Q: What does r2SCAN give for the (0001) surface of Ir3Bi2S2 in R-3m?
A: The surface formation energy is 0.36 J m-2.

Q: What does r2SCAN give for the (121) CdZnGe2As4 surface in No. 82?
A: The surface formation energy is 0.65 J m-2.

Task: estimate the r2SCAN result for the (01-15) SrSn2Bi2 surface in No. 166.
Answer: surface formation energy 0.32 J m-2

Q: What does BLYP give for the (001) surface of Rh2WO6 in P42/mnm (9.0 Å film) (remark: doubtful: it includes the strain energy of another functional's geometry)?
A: The surface formation energy is 1.16 J m-2.

Q: What does r2SCAN give for the (10-12) kappa-phase Zr9Mo4Co surface (spin polarization neglected)?
A: The surface formation energy is 2.12 J m-2.

Task: estimate the r2SCAN result for the (11-23) CaSiO3 surface in No. 148.
Answer: surface formation energy 0.42 J m-2

Task: estimate the r2SCAN result for the (101) Ca4In7RhO16 surface in No. 6 (remark: may be polar).
Answer: surface formation energy 1.43 J m-2

Task: estimate the HSE06 result for the (11-20) surface of SrPtO3 in R-3 (8.3 Å film) (remark: doubtful: it includes the strain energy of another functional's geometry).
Answer: surface formation energy 1.09 J m-2

Q: What does r2SCAN+rVV10 give for the (100) surface of AlSi2C2N in Cmc21?
A: The surface formation energy is 2.56 J m-2.

Q: What does r2SCAN+rVV10 give for the (10-11) surface of Sc2SbTe in P63/mmc (ending in half a plane of Sb over Te)?
A: The surface formation energy is 1.05 J m-2.

Task: estimate the r2SCAN result for the (211) surface of AgAlTe2 in I-42d.
Answer: surface formation energy 0.41 J m-2

Q: What does r2SCAN give for the (10-13) surface of La3AlN in P63/mmc?
A: The surface formation energy is 0.94 J m-2.

Q: What does r2SCAN give for the (102) Fe2Al9 surface in No. 14?
A: The surface formation energy is 1.39 J m-2.

Q: What does r2SCAN give for the (211) cubic Laves phase GdRh2 surface?
A: The surface formation energy is 1.91 J m-2.

Task: estimate the r2SCAN+rVV10 result for the (001) surface of HgAs2 in C2/m (ending in As over Hg).
Answer: surface formation energy 0.22 J m-2

Q: What does r2SCAN give for the (114) surface of TiCu2P in I41/amd?
A: The surface formation energy is 1.45 J m-2.

Task: estimate the r2SCAN result for the (010) surface of Ca5MoN5 in Pbcm (ending in N over N and 2 Ca).
Answer: surface formation energy 0.89 J m-2

Task: estimate the r2SCAN result for the (110) BaSn surface in No. 63 (outermost layer Ba, subsurface Sn).
Answer: surface formation energy 0.70 J m-2

Task: estimate the vdW-DF-cx result for the (100) Ca2MgPd2 surface in No. 71 (t_film = 6.5 Å) (remark: doubtful: it includes the strain energy of another functional's geometry).
Answer: surface formation energy 1.19 J m-2

Q: What does r2SCAN give for the (11-1) m-Co4Al13 surface in No. 12 (spin polarization neglected)?
A: The surface formation energy is 1.43 J m-2.

Q: What does r2SCAN+U give for the (10-14) ZnNi(BO3)2 surface in No. 148 (spin polarization neglected)?
A: The surface formation energy is 1.00 J m-2.

Task: estimate the r2SCAN result for the (111) CdGeO3 perovskite surface in No. 62.
Answer: surface formation energy 1.05 J m-2

Task: estimate the r2SCAN result for the (001) CuSeO3 surface in No. 2.
Answer: surface formation energy 0.26 J m-2

Task: estimate the r2SCAN result for the (321) Zr6PtSn surface in No. 200.
Answer: surface formation energy 1.78 J m-2

Q: What does HSE06 give for the (11-20) Ti2In surface in No. 194 (t_film = 9.4 Å) (remark: doubtful: it includes the strain energy of another functional's geometry)?
A: The surface formation energy is 1.71 J m-2.

Q: What does r2SCAN give for the (0001) LaAgZnAs2 surface in No. 156 (remark: may be polar)?
A: The surface formation energy is 0.60 J m-2.

Task: estimate the r2SCAN result for the (100) Ag2Te4O11 surface in No. 2 (outermost layer O (out of AgTeO4), subsurface a half-occupied layer of Ag2Te2, O, O, AgTeO3 (out of AgTeO4) and 3 O).
Answer: surface formation energy 0.82 J m-2

Task: estimate the EAM (force field) result for the (11-20) NiAgCu2 surface in No. 160 (t_film = 3.9 Å).
Answer: surface formation energy 1.50 J m-2

Task: estimate the r2SCAN result for the (121) Y3Pt3InSb2 surface in No. 44.
Answer: surface formation energy 1.18 J m-2

Task: estimate the r2SCAN result for the (110) Zn2BiSb3 surface in No. 14.
Answer: surface formation energy 0.33 J m-2

Task: estimate the r2SCAN result for the (211) Ti2FeCo surface in No. 225.
Answer: surface formation energy 2.66 J m-2

Task: estimate the r2SCAN result for the (11-21) GdMgPd surface in No. 189.
Answer: surface formation energy 1.04 J m-2